Calculated properties

When ScRu6P4 (P-6m2) is calculated with DFT (r2SCAN), the SC transition temperature (mu star = 0.10) is 1.6 K and the SC transition temperature (mu star = 0.16) is 0.34 K.